First-principles data

Compound; Functional; Volume of the conventional unit cell (12 atoms) [Å³]
orthorhombic Ni₂Si; LAK; 132.8